We ran r2SCAN+rVV10 on rhombohedral indium monoselenide and found that its unit cell volume (hexagonal axes, 12 atoms) is 353.2 Å³.
We ran MACE-MPA-0 (machine-learned potential) on the Ta-W-Mo compound TaWMo₂ (#35) and found that its cell volume (8 atoms) is 131.4 Å³.
When Li₆TePo₂ (#71) is calculated with PBEsol, the unit cell volume (18 atoms) is 426.5 Å³.
We ran r2SCAN+rVV10 on CuAlSi₂P₄ (#121) and found that its volume of the conventional unit cell (Z = 2) is 293.3 Å³.
We ran PBE+D3 on RbOs₂O₆ β-pyrochlore and found that its unit cell volume is 1050 Å³ and its number of formula units Z is 8.
When BaCuSi₂ (barium copper silicide) (#63) is calculated with r2SCAN, the unit cell volume is 341.7 Å³ and the number of formula units Z is 4.
When La₅Ge₃ (lanthanum germanide) (#193) is calculated with PBE, the unit cell volume is 490.5 Å³, the number of formula units Z is 2 and the volume per atom is 30.66 Å³.
When K₈HC₁₃O(OH)₇ (#2) is calculated with r2SCAN+rVV10, the cell volume V is 919.1 Å³ and the number of formula units Z is 2.
We ran PBEsol on LiVOS (#160) and found that its unit cell volume (hexagonal axes, 12 atoms) is 132.0 Å³ and its volume per atom is 11.00 Å³.
We ran rev-vdW-DF2 on CuCdSnO3 (P4mm) and found that its unit cell volume (Z = 2) is 161.5 Å³.
When the Co-Ag-Cu-Al compound Co₂AgCu₃Al₂ (#160) is calculated with SevenNet-l3i5 (machine-learned potential), the unit cell volume (hexagonal axes) is 303.5 Å³, the number of atoms in the cell is 24 and the volume per atom is 12.65 Å³.
When ZnBeS₂ (zinc beryllium sulfide) (#122) is calculated with r2SCAN, the volume of the unit cell is 268.8 Å³ and the number of atoms in the cell is 16.
When Cs₃Ag₂CoCl₉ (cesium silver cobalt chloride) (#164) is calculated with r2SCAN+U+rVV10, the cell volume V (15 atoms) is 388.6 Å³.
We ran PBEsol on Zr₃CN₂ (#194) and found that its cell volume V (Z = 2) is 145.5 Å³.
We ran r2SCAN+rVV10 on copper(I) perrhenate (#63) and found that its volume of the conventional unit cell is 313.4 Å³, its number of formula units Z is 4 and its volume per atom is 13.06 Å³.
We ran r2SCAN on LaAl₄₇Si₁₆ (lanthanum aluminum silicide) (#139) and found that its volume of the unit cell (Z = 2) is 2017 Å³.
When bcc iron is calculated with WC, the volume of the conventional unit cell is 21.84 Å³ and the number of atoms in the cell is 2.
When CaSn₂Se₄F₂ (#12) is calculated with r2SCAN, the conventional cell volume is 438.3 Å³ and the number of atoms in the cell is 18.
When Bi₄As₄Te₃ (#166) is calculated with r2SCAN+rVV10, the volume of the conventional unit cell (hexagonal axes) is 972.5 Å³ and the number of atoms in the cell is 33.
When MgZn₂In₂O₆ (magnesium zinc indium oxide) (#160) is calculated with MACE-MPA-0 (machine-learned potential), the conventional cell volume (hexagonal axes, 33 atoms) is 437.7 Å³ and the volume per atom is 13.26 Å³.
When TaTi5Rh2 (P-4m2) is calculated with r2SCAN, the cell volume V is 126.8 Å³ and the number of atoms in the cell is 8.
When SrGa3 (R-3m) is calculated with PET-OMat-S (machine-learned potential), the volume of the conventional unit cell (hexagonal axes, Z = 3) is 294.9 Å³ and the volume per atom is 24.57 Å³.
When BiSnSbTe₄ (#160) is calculated with rVV10, the unit cell volume (hexagonal axes) is 729.8 Å³, the number of formula units Z is 3 and the volume per atom is 34.75 Å³.
When silver cobalt oxide (#166) is calculated with r2SCAN, the volume of the conventional unit cell (hexagonal axes) is 124.1 Å³, the number of formula units Z is 3 and the volume per atom is 10.34 Å³.